Simulation summary

RbHg2 (space group Imma) / r²SCAN / states at the Fermi level: 0.54 per eV per atom
TiIrPdGa (space group I-4m2) / r²SCAN / states at the Fermi level: 0.15 per eV per atom
MoCo2Rh (space group Cmcm) / r²SCAN / states at the Fermi level: 0.54 per eV per atom
Ag1 Ca2 Zn2 (space group C2/c) / r²SCAN / states at the Fermi level: 0.66 per eV per atom
Ho6 Zn23 (space group Fm-3m) / r²SCAN / states at the Fermi level: 0.30 per eV per atom
Ni2Pt6Ga (space group C2/m) / r²SCAN / states at the Fermi level: 0.61 per eV per atom
Hf2In (space group I4/mmm) / r²SCAN / states at the Fermi level: 0.90 per eV per atom
MgAl2 (space group I41/amd) / r²SCAN / states at the Fermi level: 0.39 per eV per atom
As1 Ge2 Sc5 (space group I4/mcm) / r²SCAN / states at the Fermi level: 0.74 per eV per atom
As1 Ni1 Th1 (space group I4_1md) / r²SCAN / states at the Fermi level: 0.67 per eV per atom
CrFe7 (space group I4/mmm) / r²SCAN / states at the Fermi level: 0.50 per eV per atom
C3 N1 Nb6 (space group R3) / r²SCAN / states at the Fermi level: 0.56 per eV per atom
Mg1 Pd14 Ta1 (space group P4/mmm) / r²SCAN / states at the Fermi level: 0.82 per eV per atom
KAuPaTe4 (space group P21/m) / r²SCAN+rVV10 / states at the Fermi level: 0.22 per eV per atom
Hf1 Mo2 Nb2 (space group Cmcm) / r²SCAN / states at the Fermi level: 1.08 per eV per atom
Ga1 Nb1 Ti2 (space group P4/mmm) / r²SCAN / states at the Fermi level: 1.08 per eV per atom
FeIr3 (space group C2/m) / r²SCAN / states at the Fermi level: 0.65 per eV per atom
B4 Pu1 Ru1 (space group Pbam) / r²SCAN / states at the Fermi level: 0.35 per eV per atom
Pd1 Pr1 Zn1 (space group P-62m) / r²SCAN / states at the Fermi level: 0.63 per eV per atom
Al9 Au4 Y11 (space group Cmmm) / r²SCAN / states at the Fermi level: 0.53 per eV per atom
Co1 Ge4 Mn4 Ni3 (space group Pm) / r²SCAN / states at the Fermi level: 0.39 per eV per atom
Al3 Ni2 Ti1 (space group P4/mmm) / r²SCAN / states at the Fermi level: 0.47 per eV per atom
Al1 Ga3 Y2 Zn4 (space group P-4m2) / r²SCAN / states at the Fermi level: 0.23 per eV per atom
N1 Sn1 Zr2 (space group P6_3/mmc) / r²SCAN / states at the Fermi level: 0.42 per eV per atom